r2SCAN with HSE06 band edges run on melilite-type Ba₂ZnGe₂O₇, H interstitial (Hᵢ), growth conditions giving the lowest defect formation energy finished: E_f(q = +1, E_F = E_VBM) = -1.82 eV, E_f(q = -1, E_F = E_VBM) = 5.36 eV
r2SCAN with HSE06 band edges run on CuZn₂AlS₄ (I-42m), Al on the Zn site (AlZn), growth conditions giving the lowest defect formation energy finished: E_f(q = +1, E_F = E_VBM) = -1.12 eV, E_f(q = -1, E_F = E_VBM) = 4.71 eV
r2SCAN with HSE06 band edges run on Na₅Hf₂F₁₃ (C2/m), native F interstitial (Fᵢ), growth conditions giving the lowest defect formation energy (remark: further charges may be stable) finished: E_f(q = 0, E_F = E_VBM) = 0.19 eV, E_f(q = -1, E_F = E_VBM) = 3.71 eV
r2SCAN+rVV10 with HSE06 band edges run on AgCdAlTe₃ (Cm), Cd on the Al site (CdAl), growth conditions giving the lowest defect formation energy (remark: further charges may be stable) finished: E_f(q = -1, E_F = E_VBM) = 0.51 eV
r2SCAN+rVV10 with HSE06 band edges run on LaYTe₃ (Cmcm), F dopant on a Te site (FTe), 8f (0, 0.35, 0.56), growth conditions giving the lowest defect formation energy finished: E_f(q = +1, E_F = E_VBM) = 0.66 eV, E_f(q = 0, E_F = E_VBM) = 1.21 eV
r2SCAN+rVV10 with HSE06 band edges run on Cd₂ZnSe₃ (Imm2), native Se interstitial (Seᵢ), growth conditions giving the lowest defect formation energy finished: E_f(q = +2, E_F = E_VBM) = 1.33 eV, E_f(q = +1, E_F = E_VBM) = 1.40 eV, E_f(q = 0, E_F = E_VBM) = 1.65 eV, E_f(q = -1, E_F = E_VBM) = 4.09 eV
r2SCAN with HSE06 band edges run on BaGa(BO₃)F₂ (P6₃/m), K dopant on a Ba site (KBa), growth conditions giving the lowest defect formation energy (remark: further charges may be stable) finished: E_f(q = 0, E_F = E_VBM) = 1.93 eV, E_f(q = -1, E_F = E_VBM) = 3.47 eV
r2SCAN with HSE06 band edges run on La₃Cu₃Sb₄ (I-43d), native Sb interstitial (Sbᵢ), growth conditions giving the lowest defect formation energy finished: E_f(q = +3, E_F = E_VBM) = 3.70 eV, E_f(q = +1, E_F = E_VBM) = 3.66 eV, E_f(q = 0, E_F = E_VBM) = 4.18 eV
r2SCAN with HSE06 band edges run on MgGaF5 (C2221), interstitial H, in the growth that favours it most finished: E_f(q = +1, E_F = E_VBM) = -3.64 eV, E_f(q = 0, E_F = E_VBM) = 3.57 eV, E_f(q = -1, E_F = E_VBM) = 9.38 eV
r2SCAN+rVV10 with HSE06 band edges run on CuInTe₂ (I-42d), In on the Cu site (InCu), growth conditions giving the lowest defect formation energy (remark: further charges may be stable) finished: E_f(q = +2, E_F = E_VBM) = 0.04 eV, E_f(q = 0, E_F = E_VBM) = 1.59 eV
r2SCAN with HSE06 band edges run on CuAl₃As₂Se₂ (P-4m2), C dopant on an As site (CAs), growth conditions giving the lowest defect formation energy finished: E_f(q = 0, E_F = E_VBM) = 2.04 eV, E_f(q = -1, E_F = E_VBM) = 2.18 eV
r2SCAN with HSE06 band edges run on BaIn2O4 (P21/m), N on O's site, site 2e at 0.15 0.25 0.07, in the growth that favours it most (remark: further charges may be stable) finished: E_f(q = 0, E_F = E_VBM) = 2.96 eV, E_f(q = -1, E_F = E_VBM) = 4.77 eV